DFT results

DFT (r2SCAN) run on intermetallic YZr2Co9 [R-3m, No. 166] finished: formation energy per atom = -0.2 eV/atom
MS-PBEl run on CaRuO4 [I41/a] (remark: doubtful: it includes the strain energy of another functional's geometry) finished: formation energy per atom = -1.6 eV/atom
DFT (r2SCAN) run on CaTiN2 (calcium titanium nitride) [P4/nmm, No. 129] finished: formation energy per atom = -1.6 eV/atom
DFT (r2SCAN) run on ytterbium phosphide [Fm-3m, No. 225] finished: formation energy per atom = -1.4 eV/atom
DFT (r2SCAN) run on BiIn28Ga3O48 (bismuth indium gallium oxide) [P-1, No. 2] finished: formation energy per atom = -1.8 eV/atom
r2SCAN+rVV10 run on NaTl2NpBr8 (sodium thallium neptunium bromide) [P2/m, No. 10] finished: formation energy per atom = -1.2 eV/atom
r2SCAN+U run on Cu2MgO4 [I41/a] finished: formation energy per atom = -1.3 eV/atom
DFT (r2SCAN) run on intermetallic VRuAgAu [Pmmm, No. 47] (remark: doubtful) finished: formation energy per atom = 0.1 eV/atom
DFT (r2SCAN) run on CaLa2Cu2Al7 [R-3m] finished: formation energy per atom = -0.4 eV/atom
MACE-MPA-0 (machine-learned potential) run on intermetallic MoPt3 [P6_3/mmc, No. 194] finished: formation energy per atom = -0.3 eV/atom
DFT (r2SCAN) run on Y2AsSb [P-6m2, No. 187] finished: formation energy per atom = -1.5 eV/atom
DFT-PBE run on ilmenite nickel titanate [R-3, No. 148] finished: formation energy per atom = -2.1 eV/atom [lab value: formation enthalpy -1202.4 kJ/mol (298 K)]
TPSS run on YNi2Ge (yttrium nickel germanide) [R-3m, No. 166] finished: formation energy per atom = -0.6 eV/atom
r2SCAN+rVV10 run on WS4 (tungsten sulfide) [P1, No. 1] finished: formation energy per atom = -0.5 eV/atom
DFT (r2SCAN) run on Cs2NbF6 (cesium niobium fluoride) [Cmcm, No. 63] finished: formation energy per atom = -3.3 eV/atom
DFT (r2SCAN) run on Y2B5 [C2/c] finished: formation energy per atom = -0.7 eV/atom
r2SCAN+rVV10 run on SiNF [P63mc] finished: formation energy per atom = -2.1 eV/atom
DFT (r2SCAN) run on Ti2MnPtC (titanium manganese platinum carbide) [P4/mmm, No. 123] finished: formation energy per atom = -0.7 eV/atom
DFT (r2SCAN) run on KLaNiN2 (potassium lanthanum nickel nitride) [C2/m, No. 12] finished: formation energy per atom = -0.6 eV/atom
DFT (r2SCAN) run on BaAg2CrS4 (barium silver chromium sulfide) [I222, No. 23] finished: formation energy per atom = -0.9 eV/atom
DFT (LDA) run on MnNi3Te2Se2 [Cmm2, No. 35] (remark: doubtful: it includes the strain energy of another functional's geometry) finished: formation energy per atom = -0.2 eV/atom
r2SCAN+rVV10 run on Y8Sb3Te4 [C2/m, No. 12] finished: formation energy per atom = -1.4 eV/atom
r2SCAN+rVV10 run on cesium tetrachlorozincate [Pnma, No. 62] finished: formation energy per atom = -2.0 eV/atom [lab value: formation enthalpy -1.9847 eV/atom (298.2 K, solution calorimetry)]
DFT (r2SCAN) run on MnTaO4 (manganese tantalum oxide) [Cmmm, No. 65] finished: formation energy per atom = -2.7 eV/atom
DFT (r2SCAN) run on InAl3P4 (indium aluminum phosphide) [P-43m, No. 215] finished: formation energy per atom = -0.6 eV/atom
r2SCAN+rVV10 run on CsY3In2Se6 [P-1] finished: formation energy per atom = -1.7 eV/atom
r2SCAN+rVV10 run on Rb3Ag3As2 (rubidium silver arsenide) [R-3m, No. 166] finished: formation energy per atom = -0.4 eV/atom
DFT (r2SCAN) run on intermetallic SrAgAu2In [I-4m2, No. 119] finished: formation energy per atom = -0.5 eV/atom
DFT (r2SCAN) run on intermetallic CaMnBi2 [P4/nmm, No. 129] finished: formation energy per atom = -0.5 eV/atom
DFT (r2SCAN) run on Zr6Si2P [P-62m, No. 189] finished: formation energy per atom = -0.9 eV/atom
r2SCAN+rVV10 run on Mo4Te5S3 [Cm, No. 8] finished: formation energy per atom = -0.6 eV/atom
MACE-MPA-0+D3(BJ) (machine-learned potential) run on lithium metagermanate [Cc, No. 9] finished: formation energy per atom = -2.2 eV/atom